Formula	Symmetry	Case	Functional	Remark	Result
CaSiO3-walstromite	-	missing Si atom (VSi), Wyck. 2i, x/a = 0.27, y/b = 0.77, z/c = 0.98	r2SCAN with HSE06 band edges	further charges may be stable	PL FWHM (300 K, hole capture, initial charge -2) 0.83 eV
intermetallic MnAu5	Cmmm	-	HSE06	-	DOS near E_F (about ±0.2 eV) 0.274 states/eV per atom; spin polarisation of the electronic states near the Fermi level -13.86 %; maximum site-projected spin moment 4.614 Bohr magnetons
Ni(111) on ZnF2(100) (rutile structure)	-	-	r2SCAN+rVV10	this method failed a lab check: a work of adhesion's change between two substrates	separation work 0.72 J/m2; W_adh (upper limit 2 × metal surface energy) 0.72 J/m2; contact angle θ 135 deg
Tb2Cu(SO4)2(TeO3)2	P-1	-	HSE06	4f levels left out	calculated band gap E_g 4.3 eV
La8Al2Sn	Immm	-	r²SCAN	-	R(450 nm) 61 %; R(550 nm) 62 %; R(633 nm) 63 %; R(650 nm) 64 %
K3AlAs2	P-1	Al on As's site, site 2i at 0.3 0.66 0.81	DD-RSH-CAM	-	(1+/0) level relative to the valence band maximum 0.45 eV; donor ionization energy (1+/0) 1.16 eV; acceptor ionization energy (0/1−) 1.06 eV; (0/1−) level's depth below the conduction band minimum 0.55 eV
MgCu2-type ScNi2	-	(111)-oriented surface, outermost layer half a plane of Sc, subsurface Ni	r²SCAN	-	work function 3.8 eV
CrTiAsO6	P-31c	-	r2SCAN+U	-	As 4p electron count per atom (filled states) 1.1; centre of gravity of the occupied As 4p states with respect to the top of the valence band -6.13 eV; O 2p electron count per atom (filled states) 4.9; centre of gravity of the occupied O 2p states with respect to the top of the valence band -3.21 eV
MnP-type ZrTe	Pnma	-	r²SCAN	without LO-TO splitting	highest optical phonon frequency at Γ 207 cm-1
C10H14B2Cl4N2O4Pt	P-1	-	r2SCAN+rVV10	-	N 2p electron count per atom (filled states) 3.3; centre of gravity of the occupied N 2p states with respect to the top of the valence band -7.31 eV; H 1s electron count per atom (filled states) 0.6; centre of gravity of the occupied H 1s states with respect to the top of the valence band -6.99 eV; Pt 5d electron count per atom (filled states) 8.6; centre of gravity of the occupied Pt 5d states with respect to the top of the valence band -1.50 eV
intermetallic LaPdAl11	C2/m	-	r²SCAN	metallic, and in good metals electrons carry most of the heat	Pugh's ratio B/G 2.25; longitudinal speed of sound 5.99 km s⁻¹; speed of sound (transverse waves) 3.16 km s⁻¹; Debye sound velocity v_D 3.53 km s⁻¹; Debye temperature T_D 406 K; theoretical minimum κ_L 1.0 W/(m K)
LiThNS	P4/nmm	-	r²SCAN	-	volume 18 Å3/atom
olivine-type Tm2ZnS4	-	600 K	r²SCAN	-	frequency below which phonons contribute 50% of κ_L in 100 nm grains 40 cm-1; frequency below which phonons contribute 90% of κ_L in 100 nm grains 97 cm-1
SnGeTeS	R3m	temperature: 300	Boltzmann equation in r2SCAN+rVV10	-	average κ_L at 300 K (BTE, r2SCAN) 1.97 W/(m K); κ_lat along the lowest-conductivity axis (T = 300 K, BTE, r²SCAN) 1.16 W/(m K); ratio of largest to smallest principal lattice thermal conductivity at 300 K from the phonon Boltzmann equation at the r²SCAN level 2.04; average phonon linewidth-to-frequency ratio at 300 K from the Boltzmann transport equation with r2SCAN 3.59 %; relative coherence contribution to the lattice thermal conductivity at 300 K (BTE, r2SCAN) 9.30 %
intermetallic BaIrCuZn	R3m	-	r²SCAN	-	zz component of the Ba electric-field-gradient tensor in its principal axis system -15.7 ×10²¹ V/m²; (V_xx − V_yy)/V_zz at the Ba site 0.00; absolute value of eQV_zz/h at the barium nucleus 89.6 MHz; highest-frequency Ba NQR line 44.8 MHz; zz component of the Cu electric-field-gradient tensor in its principal axis system 7.15 ×10²¹ V/m²; (V_xx − V_yy)/V_zz at the Cu site 0.00
MnGe(BO3)2	R-3	-	r2SCAN+U	-	energy offset ΔE to the next same-spin valence band 0.02 eV
ZnAl2O4(100) (Fd-3m) covered by GaP(110) (F-43m), coincidence cell 2	-	-	r2SCAN+rVV10	-	minimum interfacial distance 1.85 Å
Hg2CdSe2S	Cmc21	-	r2SCAN+rVV10	-	modulus of elasticity in shear 13.2 GPa; Young's modulus (Y) 36.6 GPa; Poisson's ratio ν 0.39; ρ_calc 7.05 g/cm3; bulk modulus of elasticity 55.8 GPa; universal anisotropy 0.36
vertical In2Se3-oct/MoSe2 heterostructure of monolayers	-	-	HSE06 with r2SCAN's spin-orbit shift	-	calculated bandgap of MoSe2 1.79 eV; calculated bandgap of In2Se3-oct 1.50 eV
lanthanum aluminum oxide (La4Al2O9)	P21/c	Co dopant on an Al site (CoAl), Wyck. 4e, frac. coords [0.15, 0.19, 0.62]	r2SCAN with HSE06 band edges	-	(1−/2−) level relative to the valence band maximum 4.83 eV; (1−/2−) level's depth below the conduction band minimum 0.88 eV; (2−/3−) level relative to the valence band maximum 5.57 eV
intermetallic Sr2Mg3Ag2	C2/m	-	r²SCAN	-	interband imaginary permittivity ε″ at 0.5 eV 83; interband imaginary permittivity ε″ at 0.75 eV 61; interband imaginary permittivity ε″ at 1 eV 31; interband imaginary permittivity ε″ at 1.25 eV 18; interband imaginary permittivity ε″ at 1.5 eV 13; interband imaginary permittivity ε″ at 2 eV 10
Sc2MgZrRh4	R-3m	-	r²SCAN	-	interband imaginary permittivity ε″ at 0.5 eV 89; interband imaginary permittivity ε″ at 0.75 eV 49; interband imaginary permittivity ε″ at 1 eV 39; interband imaginary permittivity ε″ at 1.25 eV 31; interband imaginary permittivity ε″ at 1.5 eV 21; interband imaginary permittivity ε″ at 2 eV 11
silver magnesium scandium fluoride (Ag2MgScF7)	Imm2	-	HSE06	-	calculated band gap E_g 4.1 eV
intermetallic CuAu2	I4/mmm	-	r²SCAN	-	bulk modulus B_0 154 GPa